Within LDA, Ag2SrS2 in P-3m1 is found to have an elastic constant C13 of 51.25 GPa, an elastic constant C33 of 109.1 GPa, an elastic constant C44 of 25.48 GPa, a Poisson's ratio (Hill average) of 0.329, a longitudinal speed of sound in a polycrystal of 4.327 km/s and a transverse speed of sound in a polycrystal of 2.183 km/s.
InNbTiHf in P4mm was studied in HSE06, where its elastic constant C13 equals 89.80 GPa, its elastic constant C33 equals 157.9 GPa, its elastic constant C44 equals 80.50 GPa, its Poisson's ratio (Hill average) equals 0.297, its longitudinal speed of sound in a polycrystal equals 4.569 km/s and its transverse speed of sound in a polycrystal equals 2.456 km/s.
TiSiC2 in P3m1 was studied in PBEsol, where its elastic constant C13 equals 136.4 GPa, its elastic constant C33 equals 187.7 GPa, its elastic constant C44 equals 71.76 GPa, its Poisson's ratio (Hill average) equals 0.311, its longitudinal speed of sound in a polycrystal equals 8.848 km/s and its transverse speed of sound in a polycrystal equals 4.633 km/s.
In2Al2P3Sb in R3m was studied in HSE06, where its elastic constant C13 equals 36.88 GPa, its elastic constant C33 equals 137.8 GPa, its elastic constant C44 equals 32.17 GPa, its Poisson's ratio (Hill average) equals 0.272, its Vickers hardness (empirical estimate) equals 5.612 GPa and its longitudinal speed of sound in a polycrystal equals 5.372 km/s.
Within PBEsol, Ni2Pd2CoFe5 in P4/mmm is found to have an elastic constant C13 of 191.9 GPa, an elastic constant C33 of 269.6 GPa, an elastic constant C44 of 120.2 GPa, a largest spin moment on one atom of 2.884 μB and a Poisson's ratio (Hill average) of 0.334.
Within PBEsol, OsCs2Cl5Br in I4mm is found to have an elastic constant C13 of 8.30 GPa, an elastic constant C33 of 16.88 GPa, an elastic constant C44 of 7.31 GPa, a largest spin moment on one atom of 1.221 μB, a Poisson's ratio (Hill average) of 0.272 and a longitudinal speed of sound in a polycrystal of 2.127 km/s.